Calculated properties

BaGeS3 (space group #14)
functional: r²SCAN+rVV10
bulk elastic modulus: 38 GPa

SnVSbO6 (space group P42nm), 119Sn Mössbauer spectrum
functional: r2SCAN
δ_IS (Sn, rel. to CaSnO3 or SnO2): 0.10 mm/s
QS(Sn): -0.49 mm/s
electric field gradient V_zz at Sn: 5.80 ×10²¹ V/m²
tin electric field gradient (EFG) asymmetry parameter: 0.30

VBr4F6 (space group P21/c)
functional: r²SCAN+rVV10
NN V–F separation: 1.76 Å
nearest-neighbour Br–Br distance: 2.26 Å

Be2Si (space group Fm-3m)
functional: TM
cell volume per atom: 12.0 A^3/atom

AsP3 (space group #8)
functional: r²SCAN+rVV10
cell volume per atom: 22.6 A^3/atom

CaLaPd2As2 (space group #164)
functional: r²SCAN+SOC
formation enthalpy: -1.25 eV atom⁻¹

Ba2GeSe2S2 (space group #40)
functional: r²SCAN+rVV10
cell volume per atom: 29.9 A^3/atom

SrMg4Au (space group #51)
functional: r2SCAN
unscreened Drude plasma frequency ħω_p: 4.40 eV
smallest principal Drude plasma energy ħω_p: 3.15 eV
lowest plasmon frequency: 9.54 eV
quasi-static Q_LSPR (−ε_1/ε_2) at 633 nm: 0.96
solar-weighted absorptance of an optically thick sample: 27 %
visible transmittance T_vis at a film thickness of 10 nm: 27 %